Simulation summary

Calculations on FePt3Cu2 (space group P4/mmm) with DFT-PBEsol (remark: another spin order may be lower) yield a magnetic moment per formula unit of 3.95 μB.
With DFT (r2SCAN), we obtain for LaCoSi2 (space group Cmcm) (remark: the magnetic order is undecided) a total magnetic moment of 0.00 μB per formula unit.
Calculations on KNiSbBr2Cl4 (space group C2) with hybrid DFT (HSE06) (remark: another spin order may be lower) yield a magnetic moment of 2.00 μB/formula unit.
Calculations on Y2Zn2TaN5 (space group P21/m) with DFT (r2SCAN) yield a net magnetic moment of 0.00 μB/formula unit.
With r²SCAN+rVV10, we obtain for Hg4ZrCl5 (space group Cmmm) a total spin moment of 0.00 μB per formula unit.
Calculations on Li2GaRhTi2O8 (space group P212121) with r²SCAN+U yield a magnetic moment of 0.00 μB per formula unit.
Calculations on Zn(BF4)F (space group C2/c) with DFT (r2SCAN) yield a total spin moment per formula unit of 0.00 μB.
Calculations on Ba3Ir2O9 (space group R-3m) with DFT (r2SCAN) yield a total magnetic moment of 0.00 μB/formula unit.
Calculations on Ti3VFe2C (space group Fd-3m) with DFT (r2SCAN) yield a magnetic moment of 1.08 μB/formula unit.
With DFT (r2SCAN), we obtain for Sr3VO5 (space group P4212) (remark: the magnetic order is undecided) a net magnetic moment of 1.00 μB per formula unit.
With DFT (r2SCAN), we obtain for AcGaSi (space group Cmcm) a magnetic moment per formula unit of 0.00 μB.
With DFT-PBEsol, we obtain for MnPd2PtO6 (space group Cmmm) (remark: another spin order may be lower) a total magnetic moment of 3.51 μB/formula unit.
With r²SCAN+SOC, we obtain for ScCo2Hf (space group Fm-3m) a net magnetic moment of 1.17 μB per formula unit.
Calculations on MgCdSi (space group P21/m) with DFT (r2SCAN) yield a net magnetic moment of 0.00 μB per formula unit.
With DFT (r2SCAN), we obtain for wurtzite AlN (space group P63mc) a net magnetic moment of 0.00 μB per formula unit.
With DFT-PBE, we obtain for ZrNbFe4 (space group P-3m1) a magnetic moment of 5.63 μB/formula unit.
With PBE+U, we obtain for MgCd3MnO6 (space group R-3c) a net moment m per formula unit of 0.00 μ_B.
Calculations on Cu2HfI6 (space group C2) with r²SCAN+rVV10 yield a total spin moment per formula unit of 0.00 μB.
Calculations on Li3NpS4 (space group Fmmm) with DFT (LDA) (remark: another spin order may be lower) yield a total spin moment per formula unit of 2.0 μB.
With DFT (r2SCAN), we obtain for alpha-NdB3O6 (remark: 4f moments left out) a total magnetic moment of 0.00 μB per formula unit.
Calculations on LaGaN2 (space group I-42d) with DFT (r2SCAN) yield a magnetic moment of 0.00 μB per formula unit.
Calculations on Ba2GdInTe5 (space group Cmc21) with HSE06+D3 yield a net magnetic moment of 7.00 μB per formula unit.
With DFT (r2SCAN), we obtain for LiMn4N4 (space group I4/m) a total spin moment of 0.00 μB/formula unit.
With r²SCAN+rVV10, we obtain for PtSbTe (space group P213) a magnetic moment of 0.00 μB/formula unit.